At the r2SCAN+rVV10 level, intermetallic LaMg₂Bi₂ in Cmcm shows an occupied Bi 6p band center relative to the Fermi level of -2.72 eV.
At the r2SCAN+rVV10 level, La4SiAsSe2 in P2/m shows an occupied As 4s band center relative to the Fermi level of -10.39 eV, a number of 4p electrons per arsenic atom in filled states of 3.8, an occupied As 4p band center relative to the Fermi level of -2.40 eV, a number of 4p electrons per selenium atom in filled states of 4.5 and an occupied Se 4p band center relative to the Fermi level of -3.98 eV.